Computed values

CaSiSr (1 0 0) [Pnma], terminated by Sr over Ca, from the bulk band edges | hybrid DFT (HSE06) | surface electron affinity 1.5 eV
O₈Sn₃Sr₂ (1 1 0) [C2/m], 5.6 Å film | DFT (PBEsol) | surface electron affinity 3.4 eV
half-Heusler PtSnTi (1 1 1) [F-43m], terminated by Ti over Pt, from the bulk band edges | DFT (r2SCAN) | surface electron affinity 3.0 eV
Ag₂In₂S₃Te (2 0 -1) [C2], terminated by S over In, from the bulk band edges | r2SCAN+rVV10 | surface electron affinity 5.0 eV
Ba7Fe(BO3)6 [P-1], (100) surface, ending in B over O, from the bulk band edges | hybrid DFT (HSE06) | surface electron affinity 4.3 eV
CdCu₂Se₃SiTe (1 1 0) [Cm], terminated by a half-occupied layer of Cd over Te, from the bulk band edges | hybrid DFT (HSE06) | surface electron affinity 3.8 eV
MgSb₄Te₇ (0001) [P-3m1], terminated by Te over Sb, Te and Sb, from the bulk band edges | hybrid DFT (HSE06) | surface electron affinity 4.2 eV
Cu₂Rb₂S₄Ti (1 0 1) [P4₂/mcm], terminated by S over S, from the bulk band edges | hybrid DFT (HSE06) | surface electron affinity 2.6 eV
åkermanite (Ca₂MgO₇Si₂), (1 0 0) face, terminated by O over Ca, from the bulk band edges | hybrid DFT (HSE06) | surface electron affinity 2.2 eV
O₈P₂Sn₃ (0 0 1) [P2₁/c], terminated by Sn over O, from the bulk band edges | hybrid DFT (HSE06) | surface electron affinity 2.0 eV
GaSe, sheet, two layers, parallel, Se over Se | DFT (LDA) | electron affinity 4.2 eV
GeS₈V₄ (1 1 0) [I-4m2], terminated by 2 S over 2 S and 2 V, from the bulk band edges | DFT (r2SCAN) | surface electron affinity 5.2 eV
BiTe₂ (2 0 1) [C2/m], terminated by Te over Te and 2 Te, from the bulk band edges | hybrid DFT (HSE06) | surface electron affinity 4.8 eV
β-BBO (B₂BaO₄), (11-20) face, terminated by O over O and 2 Ba, from the bulk band edges | hybrid DFT (HSE06) | surface electron affinity 0.0 eV
MgSe₂Zn (1 0 0) [Pmn2₁], 10.2 Å film | vdW-DF-cx | surface electron affinity 3.5 eV
F₂INaO₂ (0 1 0) [Cmcm], terminated by 2 O over IF₂, from the bulk band edges | DFT (r2SCAN) | surface electron affinity 3.3 eV
AsFrNa₂S₄ (1 0 0) [I-42m], 10.8 Å film | r2SCAN+D3(BJ) | surface electron affinity 3.3 eV
C₁₂H₈Ca₂O₆ (0 1 1) [P2₁/c], terminated by O (out of HO) over H, H (out of HO) and O, from the bulk band edges | r2SCAN+rVV10 | surface electron affinity 2.9 eV
HNaO (1 1 0) [P2₁/m], terminated by H over NaO, from the bulk band edges | hybrid DFT (HSE06) | surface electron affinity -0.5 eV
Cu₂C₃N₃H₅I₂ (-1 1 1) [P-1], terminated by H over N, from the bulk band edges | hybrid DFT (HSE06) | surface electron affinity 2.7 eV
Al₂BiLaO₆ (1 1 0) [Imm2], terminated by Bi₀.₅O₁.₅ (out of BiO₂) over Al, from the bulk band edges | DFT (r2SCAN) | surface electron affinity 2.9 eV
Rb2S5 [P212121], (011) surface, ending in half a plane of S over Rb2S2, from the bulk band edges | r2SCAN+rVV10 | surface electron affinity 2.5 eV
As₂Ga₅PSb₂ (1 0 0) [I-4m2], 8.2 Å film | DFT (PBEsol) | surface electron affinity 4.2 eV
AuLaS₂ (10-10) [R-3m], 7.7 Å film | PBEsol+D3(BJ) | surface electron affinity 4.0 eV
MnS₆Te₂ (2 0 -1) [C2/m], terminated by 2 S over S, from the bulk band edges | hybrid DFT (HSE06) | surface electron affinity 5.6 eV
hexagonal NiSe [P63/mmc], (10-10) surface, ending in Se over 2 Ni, from the bulk band edges | hybrid DFT (HSE06) | surface electron affinity 4.7 eV
BaO₄Sn₃ (11-20) [P-62c], terminated by a half-occupied layer of Sn over a half-occupied layer of O, a half-occupied layer of Sn and BaO, from the bulk band edges | DFT (r2SCAN) | surface electron affinity 2.1 eV
NiO₆P₂ (0 0 1) [C2/c], terminated by a half-occupied layer of O over a half-occupied layer of Ni, P, O, a half-occupied layer of O and O, from the bulk band edges | r2SCAN+U | surface electron affinity 4.3 eV
Si2SeS3 [Cm], (40-1) surface, ending in S over Se, from the bulk band edges | r2SCAN+rVV10 | surface electron affinity 3.4 eV
Al₂AsSb (0 0 1) [P-4m2], terminated by a half-occupied layer of Al over Sb, from the bulk band edges | hybrid DFT (HSE06) | surface electron affinity 4.1 eV
N2S3Cl2 [P21], sheet, 1 layer | rVV10 (remark: doubtful) | surface electron affinity 4.8 eV
FeN (1 1 1) [F-43m], terminated by N over Fe, from the bulk band edges | DFT (r2SCAN) | surface electron affinity 6.0 eV